When MgPd<sub>4</sub>InAl (No. 123) is calculated with r2SCAN, the unit-cell volume is 114.8 Å³ and the number of formula units Z is 1.
When HfMoCN (No. 156) is calculated with rev-vdW-DF2, the unit-cell volume is 46.02 Å³, the number of atoms in the cell is 4 and the volume per atom is 11.51 Å³.
We ran PBE on K5NaSe3 (P-62m) and found that its unit-cell volume (9 atoms) is 339.2 Å³ and its volume per atom is 37.69 Å³.
When Zr<sub>2</sub>Si<sub>3</sub>C<sub>3</sub>Sn<sub>2</sub> (No. 160) is calculated with LDA, the unit cell volume (hexagonal axes) is 477.4 Å³ and the number of formula units Z is 3.
When cubic perovskite CaTiO<sub>3</sub> is calculated with PBEsol, the volume of the unit cell (5 atoms) is 56.67 Å³.
When MgTiRhIn (F-43m) is calculated with LDA, the conventional cell volume (Z = 4) is 255.8 Å³.
We ran PBE on Al3As2Sb (Pm) and found that its unit cell volume (Z = 2) is 306.9 Å³.
We ran r2SCAN on HfZr<sub>5</sub>N<sub>3</sub> (No. 65) and found that its cell volume V is 576.4 Å³ and its number of atoms in the cell is 36.
When Sc<sub>4</sub>HfCu<sub>5</sub> (No. 123) is calculated with r2SCAN, the volume of the unit cell is 169.4 Å³, the number of atoms in the cell is 10 and the volume per atom is 16.94 Å³.
When BiNbSb2Te6 (P312) is calculated with r2SCAN+rVV10, the unit cell volume (Z = 8) is 2550 Å³.
We ran r2SCAN+U on Ca2DyUO6 (R3) and found that its cell volume (hexagonal axes, 30 atoms) is 440.1 Å³ and its volume per atom is 14.67 Å³.
We ran r2SCAN+rVV10 on RbBi<sub>2</sub>Br<sub>7</sub> (No. 2) and found that its unit cell volume is 699.0 Å³ and its number of atoms in the cell is 20.
When NaLiS2 (P63/mmc) is calculated with PET-OMAD-S (machine-learned potential), the unit cell volume is 152.1 Å³ and the number of formula units Z is 2.
When Nb<sub>4</sub>CN<sub>4</sub> (No. 87) is calculated with PBE, the unit cell volume is 209.4 Å³ and the number of formula units Z is 2.
When BaSr4Zn5 (P4/mmm) is calculated with r2SCAN, the unit cell volume is 302.0 Å³ and the number of formula units Z is 1.
We ran r2SCAN+rVV10 on Mg<sub>2</sub>RhAuSb<sub>2</sub> (No. 122) and found that its unit-cell volume (Z = 4) is 502.3 Å³.
When Sn<sub>2</sub>NbTe<sub>6</sub> (No. 3) is calculated with r2SCAN+rVV10, the unit cell volume (18 atoms) is 552.6 Å³.
When CuZn<sub>2</sub>ScSe<sub>4</sub> (No. 121) is calculated with PET-OMat-S (machine-learned potential), the cell volume (16 atoms) is 387.3 Å³.
When HfGe<sub>2</sub>TiO<sub>8</sub> (No. 21) is calculated with PBE, the unit cell volume is 287.9 Å³ and the number of atoms in the cell is 24.
We ran r2SCAN on HfBe<sub>3</sub>B<sub>2</sub> (No. 191) and found that its volume of the conventional unit cell (Z = 1) is 54.06 Å³ and its volume per atom is 9.010 Å³.
We ran HSE06 on BaScNi2Si2 (P4mm) and found that its volume of the unit cell is 120.7 Å³ and its number of atoms in the cell is 6.
When LiBaPO<sub>4</sub> (No. 82) is calculated with r2SCAN, the unit cell volume (Z = 2) is 201.5 Å³.
We ran PET-OMAD-S (machine-learned potential) on Ta4MoW5 (P4/mmm) and found that its unit-cell volume is 163.2 Å³, its number of formula units Z is 1 and its volume per atom is 16.32 Å³.
When Hf<sub>2</sub>NiAsP (No. 194) is calculated with MACE-MPA-0 (machine-learned potential), the cell volume (Z = 2) is 165.2 Å³ and the volume per atom is 16.52 Å³.
We ran r2SCAN on Mg<sub>2</sub>Al<sub>2</sub>O<sub>5</sub> (No. 12) and found that its volume of the conventional unit cell is 1346 Å³ and its number of atoms in the cell is 144.
We ran PBEsol on Sc3C2Br (P-3m1) and found that its volume of the unit cell (Z = 1) is 92.13 Å³ and its volume per atom is 15.36 Å³.
We ran r2SCAN on Ti<sub>3</sub>Al<sub>4</sub>C<sub>6</sub> (No. 166) and found that its unit-cell volume (hexagonal axes) is 421.2 Å³ and its number of formula units Z is 3.
When LiAg3Cl2Br2 (P4mm) is calculated with GFN1-xTB (tight binding), the unit-cell volume (Z = 1) is 179.1 Å³.
When Cu4Sn2SeSTe4 (Cm) is calculated with PBEsol, the cell volume (24 atoms) is 614.4 Å³.
We ran MACE-MPA-0 (machine-learned potential) on Ru2Cu (I4/mcm) and found that its cell volume V is 159.4 Å³ and its number of atoms in the cell is 12.
We ran r2SCAN on Ca<sub>2</sub>Ce<sub>4</sub>HfN<sub>8</sub> (No. 139) and found that its unit-cell volume (Z = 2) is 473.1 Å³.
We ran r2SCAN on Ti<sub>4</sub>NbRh<sub>3</sub> (No. 123) and found that its unit-cell volume is 122.8 Å³ and its number of atoms in the cell is 8.